{"compound": "YSc3Ni8", "space_group": "P3m1", "method": "r2SCAN", "lightness in the CIE L*a*b* color space": 83, "redness (a*)": -3, "color parameter b*": 3, "C*ab": 4}
{"compound": "Ti4NbC4", "space_group": "I4/m", "method": "r2SCAN", "lightness in the CIE L*a*b* color space": 75, "redness (a*)": 6, "color parameter b*": 5, "C*ab": 8}
{"compound": "monoclinic Pt2Ru3Ta2", "space_group": "C2/m", "method": "r2SCAN", "lightness in the CIE L*a*b* color space": 81, "redness (a*)": 0.00, "color parameter b*": 2, "C*ab": 2}
{"compound": "orthorhombic Mn3B4", "space_group": "Immm", "method": "r2SCAN", "lightness in the CIE L*a*b* color space": 77, "redness (a*)": -1, "color parameter b*": 3, "C*ab": 3}